DFT results

formula, space group, theory, remark, result
InScK2O4, "P2/m, No. 10", DFT-PBEsol, -, volume of the conventional unit cell 111.5 Å³; number of formula units Z 1; volume per atom 13.93 Å³
SnRb2F6, "P-3m1, No. 164", CHGNet 0.3.0+D3(BJ) (machine-learned potential), -, volume of the conventional unit cell (9 atoms) 158.2 Å³
Al2Co3V, "P4/mmm, No. 123", DFT-r2SCAN, -, volume of the conventional unit cell (6 atoms) 70.32 Å³
HgZn3Se4, "P-43m, No. 215", revPBE+D3, -, volume of the conventional unit cell 189.8 Å³; number of atoms in the cell 8
TaTi5, "P-62m, No. 189", DFT (LDA), -, volume of the conventional unit cell (6 atoms) 98.15 Å³
PAsO4, Pnma, DFT (LDA), doubtful: it relaxed to a cell whose proportions differ from the given one's by over 8%, volume of the conventional unit cell (24 atoms) 276.5 Å³
Ga2Ni2TiSc, "P6_3/mmc, No. 194", DFT-r2SCAN, -, volume of the conventional unit cell (12 atoms) 177.2 Å³; volume per atom 14.77 Å³
Ba2VSeS3, P21, DFT-PBEsol, -, volume of the conventional unit cell (14 atoms) 367.6 Å³
LuTiSO6, P312, DFT-PBEsol, -, volume of the conventional unit cell (Z = 1) 97.78 Å³
half-Heusler NiTbSb, -, DFT-r2SCAN, -, volume of the conventional unit cell 254.0 Å³; number of atoms in the cell 12
GaAlTe2, "Cm, No. 8", rVV10, -, volume of the conventional unit cell (24 atoms) 766.3 Å³
AcPo, "Fm-3m, No. 225", r2SCAN+rVV10, -, volume of the conventional unit cell 317.2 Å³; number of atoms in the cell 8
Ni5Co2Fe5, "C2/m, No. 12", DFT-PBEsol, -, volume of the conventional unit cell 258.2 Å³; number of formula units Z 2
AlGdO3, "R-3c, No. 167", DFT-PBE, -, "volume of the conventional unit cell (hexagonal axes, Z = 6) 317.1 Å³; volume per atom 10.57 Å³"
SbAl3As4, "P-43m, No. 215", PET-OMAD-S (machine-learned potential), -, volume of the conventional unit cell 199.8 Å³; number of atoms in the cell 8
InBe8Zn3Te12, "P1, No. 1", DFT-HSE06, -, volume of the conventional unit cell 1198 Å³; number of atoms in the cell 48; volume per atom 24.95 Å³
KLiZnS2, I-4m2, PET-MAD-S 1.6 (machine-learned potential), -, volume of the conventional unit cell (10 atoms) 205.5 Å³
Rb3ErP2O8, "P-3m1, No. 164", DFT-r2SCAN, -, volume of the conventional unit cell 224.7 Å³; number of formula units Z 1
Ag3Zn4, "I4/mmm, No. 139", DFT-PBEsol, -, volume of the conventional unit cell (Z = 2) 210.0 Å³
Cr2SrKRbO8, "R3m, No. 160", SOGGA, -, "volume of the conventional unit cell (hexagonal axes, Z = 3) 593.0 Å³"
MnScGe, "P-62m, No. 189", DFT-r2SCAN, -, volume of the conventional unit cell 155.3 Å³; number of formula units Z 3
Hf4Te3SO20, Pm, DFT-PBE, -, volume of the conventional unit cell (28 atoms) 499.2 Å³
InHf2C MAX phase, -, PBE+D3, -, volume of the conventional unit cell (8 atoms) 138.8 Å³
B2 ScAg, Pm-3m, "PET-OMATPES (a learned potential that was trained on r2SCAN), at its own relaxed structure and not DFT's", -, volume of the conventional unit cell (2 atoms) 40.02 Å³; volume per atom 20.01 Å³
Pb3MgS3Se, "Cm, No. 8", DFT-r2SCAN, -, volume of the conventional unit cell 404.0 Å³; number of formula units Z 2; volume per atom 25.25 Å³
Al4P3Sb, "Cm, No. 8", GFN1-xTB (tight binding), -, volume of the conventional unit cell 352.8 Å³; number of formula units Z 2
CuAu-ordered Ga2AsSb, "P-4m2, No. 115", DFT-PBEsol, -, volume of the conventional unit cell (4 atoms) 102.3 Å³
Hf2Cu2O5, "P1, No. 1", DFT-r2SCAN, -, volume of the conventional unit cell 790.0 Å³; number of atoms in the cell 63
Ta2PbBaSe6, "P4/mmm, No. 123", MACE-MPA-0 (machine-learned potential), -, volume of the conventional unit cell (Z = 1) 259.9 Å³; volume per atom 25.99 Å³
B2 PdCu, Pm-3m, PW91, -, volume of the conventional unit cell (2 atoms) 27.41 Å³
NiMoTiHf, "P4mm, No. 99", DFT (LDA), -, volume of the conventional unit cell 59.88 Å³; number of formula units Z 1
LiIrGa2, Fm-3m, MS2, -, volume of the conventional unit cell (16 atoms) 217.9 Å³